Compound  Symmetry  Case  experiment  Method  Remark  Result
laitakarite (Bi₄Se₃)  -  -  -  HSE06 + spin-orbit coupling  -  S_a (undoped, 300 K) -35 uV/K; S_a (undoped, 600 K) -59 uV/K; S_a (undoped, 900 K) -61 uV/K; Seebeck coefficient S_c of the undoped material at room temperature -68 uV/K; Seebeck coefficient S_c of the undoped material at 600 K -118 uV/K; Seebeck coefficient S_c of the undoped material at 900 K -132 uV/K
YMo2SbO9  C2/c  -  -  DFT (r2SCAN)  -  high-frequency relative permittivity 3.74; ionic dielectric constant 7.32; n 1.93; refractive index anisotropy (Δn) 0.061; below-bandgap Fresnel reflectance 0.101; electronic contribution to the polarizability 23.1 Å³ per formula unit
CrInAsO₆  P4₂nm, tetragonal  -  -  r²SCAN+U shifted to the HSE06 gap  -  RI at 589 nm (polarization ⊥ c) 2.88; refractive index n in the crystallographic c direction at λ = 589 nm 2.49
RhPt2Zn6  C2/m  -  -  DFT (r2SCAN)  -  C11 227 GPa; C12 139 GPa; C13 88.8 GPa; C22 218 GPa; C23 106 GPa; C33 214 GPa
Na2Fe3(PO4)3  C2/c  -  -  r²SCAN+U  -  average Bader volume per Na atom 8.5 Å³; average Bader volume per Fe atom 9.0 Å³; average Bader volume per P atom 2.7 Å³; average Bader volume per O atom 14.0 Å³
Rb3Tl4Cl8  C2/m  -  -  r²SCAN+rVV10  -  V/N 35.2 Å^3/atom
NiZnOS  P6₃mc, hexagonal  -  -  hybrid DFT (HSE06)  -  theoretical E_g^dir 2.82 eV
AlAg₃Mn₂  P4mm, tetragonal  -  -  PBEsol+DMFT  -  largest persistent d-electron local moment in the paramagnet 3.802 μB; instantaneous d-shell moment (maximum over sites) 3.891 μB
CaY2Pd  Cmcm  -  -  DFT (r2SCAN)  -  worst-axis ρ_0λ 40.8 ×10⁻¹⁶ Ω m²; degree of spin polarization of the current -8 %
SnNb₄C₂Se  P6̄m2, hexagonal  -  -  DFT (r2SCAN)  -  450 nm reflectance 44 %; 550 nm reflectance 55 %; 633 nm reflectance 58 %; 650 nm reflectance 60 %
Fe₂Ni₂SrO₇  I4/mmm, tetragonal  -  -  r²SCAN+U  -  net magnetization 0.00 Bohr magnetons per atom
Ni2CuSb  P4/mmm  -  -  PET-OMat-S (machine-learned potential)  -  C44 59.75 GPa; ν_VRH 0.356; longitudinal sound velocity v_l (polycrystalline) 4.711 km/s; transverse sound velocity v_t of the polycrystalline aggregate 2.227 km/s; θ_D^el 314.0 K
Li2SnS3  C2/c  -  density = 3.507 g/cm³ (monoclinic, X-ray density)  DFT (r2SCAN)  -  ρ_calc 3.47 g/cm^3; formation energy with respect to competing phases 8 meV/atom; cohesive energy 3.59 eV atom⁻¹
AlZnMg  Pnma, orthorhombic  -  -  DFT (r2SCAN)  -  Fermi-level density of states 0.26 per eV per atom
Ru₃TiHf₂  P4/mmm, tetragonal  -  -  DFT (r2SCAN)  -  Hf 5d partial density of states at the Fermi level per eV per Hf atom 0.16; Ti 3d partial density of states at the Fermi level per eV per Ti atom 0.29; Ru 4d partial density of states at the Fermi level per eV per Ru atom 0.12
C11H17NO3  P1  -  -  G0W0+BSE  -  binding energy E_b of the lowest-energy direct exciton 2.257 eV; optical gap (lowest bright exciton) 5.965 eV; index of refraction at 589 nm (excitons included) 1.583
CoCa₃N₃  P6₃/m, hexagonal  -  -  DFT (r2SCAN)  -  Curie–Weiss temperature -72 K
CuY₃SiS₇  P6₃, hexagonal  Cu on the Y site  -  r²SCAN with HSE06 band edges  -  number of unpaired electrons in the 0 charge state 0.00; number of unpaired electrons in the -1 charge state 1; number of unpaired electrons in the -2 charge state 0.00
Ba₄SbAsI₂  P2/m, monoclinic  -  -  r²SCAN+rVV10  -  formation enthalpy -1.71 eV atom⁻¹
Hf₂Sc₃Sb₃  P6₃/mcm, hexagonal  -  -  r²SCAN+rVV10  -  V/N 22.2 Å^3/atom
RbHClF  Ima2, orthorhombic  -  -  DFT (r2SCAN)  -  c-axis hole mass m_h,c 2.3 m_0; hole effective mass along b 4.5 m_0
NbRh4In3  Im-3m  -  -  DFT (r2SCAN)  -  formation enthalpy -0.44 eV atom⁻¹
NbPd6Ag5  Cmmm  -  -  DFT (r2SCAN)  -  formation enthalpy -0.16 eV atom⁻¹
ScAgTe2  P-3m1  -  -  DFT (PBEsol)  -  V/N 25.1 Å^3/atom
CuRh₂Zr₃  Cmmm, orthorhombic  -  -  DFT (r2SCAN)  -  C44 44.4 GPa; C55 51.0 GPa; C66 28.9 GPa
Cs2OsF6  P-3m1  -  -  DFT (r2SCAN)  -  pressure derivative of the band gap -4.8 meV/GPa; theoretical derivative of the band gap with respect to ln V 0.12 eV; theoretical V(∂E_g^dir/∂V) 0.09 eV; d ln M/d ln V 0.02; bulk modulus of elasticity 24.9 GPa
Ti₃Mg₂O₈  C2/m, monoclinic  -  -  DFT (r2SCAN)  -  average second-order on-site IFC of Mg atoms 110 N/m; average second-order on-site IFC of Ti atoms 366 N/m; average second-order on-site IFC of O atoms 217 N/m
ZnLu₂S₄  Fd3̄m, cubic  -  -  r²SCAN+rVV10 with independent particles and HSE06's gap, where absorption reaches 1 per μm  1.51 eV above the gap  absorption onset (α = 1 μm⁻¹) 3.15 eV
AuAg₃Ba₃  C2/m, monoclinic  -  -  DFT (r2SCAN)  -  density of states at the Fermi energy including spin-orbit interaction 0.65 per eV per atom
Bi2Ru2O7  Fd-3m  (111) surface  -  DFT (r2SCAN)  on the first side of (111), C next to Ru, H to O and Ru  E_a(CH₄* dissociation, r2SCAN) 1.15 eV; r2SCAN activation energy for CH₄ dissociation from the gas phase 0.901 eV; r2SCAN saddle-point energy for CH₄ dissociation 0.90 eV
GaIrRhMg  F4̄3m, cubic  -  -  DFT (r2SCAN)  -  avg. Bader charge (Mg) 1.62 e; avg. Bader charge (Rh) -0.83 e; avg. Bader charge (Ir) -1.42 e; avg. Bader charge (Ga) 0.63 e
VRh6Sn  P4/mmm  -  -  DFT (r2SCAN)  -  nearest-neighbour Rh–Rh distance 2.64 angstrom; NN V–Rh separation 2.64 angstrom; NN Rh–Sn separation 2.72 angstrom